Crystal; Space group; System; Functional; Remark; Result
BaAg2GeSe4; I222; Al on Ge's site; HSE06 hybrid DFT; -; "transition level ε(0/-1) measured from the VBM 0.04 eV; transition level ε(0/-1) measured down from the CBM 0.89 eV"
SrSn2Cl6·5H2O; C2/c; O vacancy; HSE06 hybrid DFT; further charges may be stable; "transition level ε(+2/0) measured from the VBM 1.22 eV; transition level ε(+2/0) measured down from the CBM 3.60 eV"